When Ge3Sb4O12 (I-43d) is calculated with DFT (r2SCAN), the wavenumber ν̃ of the most intense IR line is 746 cm⁻¹, the band strength A of the most intense IR absorption is 6159 km/mol, the total IR intensity is 16595 km/mol and the highest polar LO phonon frequency is 856 cm⁻¹.
We ran DFT (r2SCAN) on MgCrO4 (C2/m) and found that its wavenumber ν̃ of the most intense IR line is 763 cm⁻¹, its band strength A of the most intense IR absorption is 558 km/mol, its total IR intensity is 3712 km/mol and its highest polar LO phonon frequency is 1087 cm⁻¹.
When Rb3TaO8 (I-42m) is calculated with DFT (r2SCAN), the wavenumber ν̃ of the most intense IR line is 413 cm⁻¹, the band strength A of the most intense IR absorption is 597 km/mol, the total IR intensity is 2277 km/mol and the highest polar LO phonon frequency is 885 cm⁻¹.
When V2CaO6 (C2/m) is calculated with DFT (r2SCAN), the wavenumber ν̃ of the most intense IR line is 487 cm⁻¹, the band strength A of the most intense IR absorption is 2345 km/mol, the total IR intensity is 9037 km/mol and the highest polar LO phonon frequency is 1051 cm⁻¹.